Simulation summary

## GeAs₂S₂Te₂ (space group Cm)
DFT (PBEsol) results
unit-cell volume: 708.6 Å³
number of atoms in the cell: 28
volume per atom: 25.31 Å³

## CoNiCu₂ (space group Pmmm)
MACE-MPA-0 (machine-learned potential) results
unit-cell volume (Z = 1): 45.92 Å³

## Ag₃In₂ (space group P3̄m1)
DFT-LDA results
volume of the unit cell (5 atoms): 99.86 Å³

## C14H14CoN2O8 (space group P-1)
r²SCAN+rVV10 results
unit cell volume: 340.1 Å³
number of atoms in the cell: 39
volume per atom: 8.720 Å³